Computed values

CsAmMo2O8 [Pccm] was studied in r2SCAN meta-GGA, where its energy above hull equals 0.0 meV/atom, its cohesive energy equals 5.58 eV/atom, its density equals 5.75 g/cm³ and its formation energy with spin-orbit coupling equals -2.519 eV/atom.

Within r2SCAN meta-GGA, NaCd2Zn2As3 [R-3m] is found to have a hole mass (in the ab plane) of 0.37 m_e and a hole mass (along c) of 19 m_e.